Simulation summary

We ran DFT-r2SCAN on Al2B3O6N (P6_3mc) and found that its strongest IR peak position (770–1250 cm⁻¹) is 800 cm⁻¹, its fraction of the full-spectrum IR intensity in the strongest line between 770 and 1250 cm⁻¹ is 21 %, its integrated intensity of the strongest infrared band in the 770–1250 cm⁻¹ region is 2414 km/mol per formula unit and its integrated infrared intensity per unit volume over the 770–1250 cm⁻¹ region is 61.53 km/mol per Å³.